First-principles data

Rh (111) on a Nb (111) substrate by r2SCAN+rVV10 -> ideal work of separation 4.89 J/m^2, shortest interatomic distance across the interface 2.46 Å, contact potential difference Φ(Rh) − Φ(Nb) 1.30 eV
Nb (110) on a ScTaO$_4$ (010) substrate by r2SCAN+rVV10 (remark: this method failed a lab check: work of separation) -> ideal work of separation 1.95 J/m^2
Be (0001) on a NbC (100) substrate by r2SCAN+rVV10 -> ideal work of separation 2.00 J/m^2, shortest interatomic distance across the interface 1.82 Å, contact potential difference Φ(Be) − Φ(NbC) 1.79 eV
film of Ca (001) on Ta$_2$C (0001) (anti-CdI2 structure) by r2SCAN+rVV10 -> ideal work of separation 2.07 J/m^2, work of adhesion W$_{ad}$ (at most 2γ_metal) 1.10 J/m^2, equilibrium contact angle 0 degrees, interlayer distance at the interface 2.82 Å
MoO$_3$ (100) on a PbSe (110) substrate by r2SCAN+rVV10 -> ideal work of separation 0.419 J/m^2, shortest interatomic distance across the interface 2.71 Å, interface dipole 2.17 eV
4H SiC(11-20) on P4/mmm TlAlF4(001) by r2SCAN+rVV10 -> ideal work of separation 0.395 J/m^2, shortest interatomic distance across the interface 2.78 Å, interface dipole 0.828 eV
RuAl (110) on a TaB$_2$ (10$\bar{1}$1) substrate by r2SCAN+rVV10 -> ideal work of separation 4.21 J/m^2, shortest interatomic distance across the interface 2.12 Å, contact potential difference Φ(RuAl) − Φ(TaB$_2$) 0.282 eV
MnF$_2$ (100) on a LaScO$_3$ (001) substrate by r2SCAN+rVV10 -> ideal work of separation 1.97 J/m^2, shortest interatomic distance across the interface 1.94 Å, interface dipole 0.99 eV
I4/mmm VNi3(101) on Fd-3m La2Zr2O7(110) by r2SCAN+rVV10 (remark: this method failed a lab check: work of separation) -> ideal work of separation 1.64 J/m^2
Ti$_2$AlN (0001) on a Pd$_4$Se (100) substrate by r2SCAN+rVV10 -> ideal work of separation 5.44 J/m^2, shortest interatomic distance across the interface 2.58 Å, contact potential difference Φ(Ti$_2$AlN) − Φ(Pd$_4$Se) 0.0249 eV
Pm-3m YB6(111) on P63/mmc Nb2AlC(0001) by r2SCAN+rVV10 -> ideal work of separation 3.68 J/m^2, shortest interatomic distance across the interface 2.22 Å, contact potential difference Φ(YB$_6$) − Φ(Nb$_2$AlC) -0.40 eV
MgO (100) on a XeF$_2$ (101) substrate by r2SCAN+rVV10 -> ideal work of separation 0.388 J/m^2, shortest interatomic distance across the interface 2.20 Å, interface dipole -0.00817 eV
R3m MoS2(0001) on R-3m CaCN2(11-20) by r2SCAN+rVV10 -> ideal work of separation 0.38 J/m^2, shortest interatomic distance across the interface 2.93 Å, interface dipole 0.32 eV
K$_2$SiF$_6$ (111) on an In$_6$WO$_{12}$ (0001) substrate by r2SCAN+rVV10 -> ideal work of separation 0.305 J/m^2, shortest interatomic distance across the interface 2.71 Å, interface dipole -0.807 eV
Sr$_4$P$_2$O (001) on a BaSe (100) substrate, fit 2 by r2SCAN+rVV10 -> ideal work of separation 0.407 J/m^2, shortest interatomic distance across the interface 3.09 Å, interface dipole 0.339 eV
Pt (110) on a La$_2$O$_2$Te (103) substrate by r2SCAN+rVV10 (remark: this method failed a lab check: work of separation) -> ideal work of separation 2.01 J/m^2
Fm-3m Cu(100) on Pm-3m TmMg(100) by r2SCAN+rVV10 -> ideal work of separation 2.87 J/m^2, shortest interatomic distance across the interface 2.54 Å, contact potential difference Φ(Cu) − Φ(TmMg) 1.44 eV
P4/nmm NaMgAs(101) on R-3m RbLaSe2(10-11) by r2SCAN+rVV10 -> ideal work of separation 0.68 J/m^2, shortest interatomic distance across the interface 2.53 Å, interface dipole 0.12 eV
SrMoO$_4$ (101) on an Ag$_2$BaS$_2$ (10$\bar{1}$1) substrate by r2SCAN+rVV10 -> ideal work of separation 0.56 J/m^2, shortest interatomic distance across the interface 2.54 Å, interface dipole -0.86 eV
FeNi$_3$ (111) on a MgTiO$_3$ (0001) substrate by r2SCAN+rVV10 (remark: this method failed a lab check: work of separation) -> ideal work of separation 0.984 J/m^2
Pt$_2$B (0001) on a Cu$_3$Au (111) substrate by r2SCAN+rVV10 -> ideal work of separation 3.73 J/m^2, shortest interatomic distance across the interface 2.59 Å
hexagonal CdSe (11$\bar{2}$0) on a CuInS$_2$ (101) substrate by r2SCAN+rVV10 -> ideal work of separation 0.54 J/m^2, shortest interatomic distance across the interface 2.53 Å, interface dipole -0.40 eV
ZnSnP$_2$ (110) on a GaAs (110) substrate by r2SCAN+rVV10 -> ideal work of separation 1.81 J/m^2, shortest interatomic distance across the interface 2.34 Å, interface dipole 0.0725 eV
Pna21 BeSiN2(010) on P-3m1 BaMg2Sb2(10-11) by r2SCAN+rVV10 -> ideal work of separation 1.06 J/m^2, shortest interatomic distance across the interface 2.11 Å, interface dipole 1.21 eV